Computed values

Calculations on La2ZrRh4As3 (space group P-4m2) with r2SCAN yield a plasma frequency of 1.82 eV, a rms Fermi velocity of 1.97 ×10⁵ m/s, a resistivity times mean free path of 32.9 ×10⁻¹⁶ Ω m², a lowest plasma frequency of 1.64 eV, a highest plasma frequency of 1.90 eV and a resistivity times mean free path along best axis of 29.6 ×10⁻¹⁶ Ω m². Calculations on FeSb2 (iron antimonide) (space group Pnnm) with r2SCAN yield a plasma frequency of 1.28 eV, a rms Fermi velocity of 2.59 ×10⁵ m/s, a resistivity times mean free path of 88.6 ×10⁻¹⁶ Ω m², a lowest plasma frequency of 1.13 eV, a highest plasma frequency of 1.53 eV and a resistivity times mean free path along best axis of 62.5 ×10⁻¹⁶ Ω m². Calculations on LaRh3Si2 (lanthanum rhodium silicide) (space group Imma) with r2SCAN yield a plasma frequency of 2.64 eV, a rms Fermi velocity of 5.42 ×10⁵ m/s, a resistivity times mean free path of 39.9 ×10⁻¹⁶ Ω m², a lowest plasma frequency of 2.03 eV, a highest plasma frequency of 3.34 eV and a resistivity times mean free path along best axis of 27.7 ×10⁻¹⁶ Ω m². Calculations on V2PtGe (vanadium platinum germanide) (space group P4/mmm) with r2SCAN yield a plasma frequency of 4.35 eV, a rms Fermi velocity of 4.59 ×10⁵ m/s, a resistivity times mean free path of 13.4 ×10⁻¹⁶ Ω m², a lowest plasma frequency of 2.94 eV, a highest plasma frequency of 4.90 eV and a resistivity times mean free path along best axis of 11.1 ×10⁻¹⁶ Ω m². Calculations on Y4Au3Ge (yttrium gold germanide) (space group Pmm2) with r2SCAN yield a plasma frequency of 2.97 eV, a rms Fermi velocity of 4.07 ×10⁵ m/s, a resistivity times mean free path of 25.0 ×10⁻¹⁶ Ω m², a lowest plasma frequency of 1.18 eV, a highest plasma frequency of 4.15 eV and a resistivity times mean free path along best axis of 12.4 ×10⁻¹⁶ Ω m². With r2SCAN, we obtain for Ni5Si3 (space group I4cm) a plasma frequency of 2.46 eV, a rms Fermi velocity of 3.09 ×10⁵ m/s, a resistivity times mean free path of 27.1 ×10⁻¹⁶ Ω m², a lowest plasma frequency of 1.63 eV, a highest plasma frequency of 3.59 eV and a resistivity times mean free path along best axis of 14.0 ×10⁻¹⁶ Ω m². With r²SCAN+rVV10, we obtain for CuTa2S6 (space group C2/m) a plasma frequency of 1.47 eV, a rms Fermi velocity of 2.05 ×10⁵ m/s, a resistivity times mean free path of 53.4 ×10⁻¹⁶ Ω m², a lowest plasma frequency of 0.71 eV, a highest plasma frequency of 2.20 eV and a resistivity times mean free path along best axis of 28.5 ×10⁻¹⁶ Ω m². With r2SCAN, we obtain for Dy2CoSi2 (dysprosium cobalt silicide) (space group C2/m) a plasma frequency of 1.56 eV, a rms Fermi velocity of 1.97 ×10⁵ m/s, a resistivity times mean free path of 46.0 ×10⁻¹⁶ Ω m², a lowest plasma frequency of 1.01 eV, a highest plasma frequency of 2.14 eV and a resistivity times mean free path along best axis of 25.9 ×10⁻¹⁶ Ω m². With r2SCAN, we obtain for Na2Pd3In intermetallic (space group R-3m) a plasma frequency of 4.76 eV, a rms Fermi velocity of 6.93 ×10⁵ m/s, a resistivity times mean free path of 16.1 ×10⁻¹⁶ Ω m², a lowest plasma frequency of 4.14 eV, a highest plasma frequency of 5.80 eV and a resistivity times mean free path along best axis of 12.3 ×10⁻¹⁶ Ω m². Calculations on V2Mo3Cr2 intermetallic (space group C2/m) with r2SCAN yield a plasma frequency of 4.62 eV, a rms Fermi velocity of 5.58 ×10⁵ m/s, a resistivity times mean free path of 13.5 ×10⁻¹⁶ Ω m², a lowest plasma frequency of 3.58 eV, a highest plasma frequency of 5.50 eV and a resistivity times mean free path along best axis of 9.63 ×10⁻¹⁶ Ω m². With r2SCAN, we obtain for Pd3PtSi2 (palladium platinum silicide) (space group Pmc21) a plasma frequency of 3.91 eV, a rms Fermi velocity of 6.94 ×10⁵ m/s, a resistivity times mean free path of 23.2 ×10⁻¹⁶ Ω m², a lowest plasma frequency of 3.30 eV, a highest plasma frequency of 4.27 eV and a resistivity times mean free path along best axis of 19.2 ×10⁻¹⁶ Ω m². With r²SCAN+rVV10, we obtain for Ag2PtI5 (silver platinum iodide) (space group Cm) a plasma frequency of 2.37 eV, a rms Fermi velocity of 7.91 ×10⁵ m/s, a resistivity times mean free path of 78.4 ×10⁻¹⁶ Ω m², a lowest plasma frequency of 0.27 eV, a highest plasma frequency of 4.09 eV and a resistivity times mean free path along best axis of 26.7 ×10⁻¹⁶ Ω m².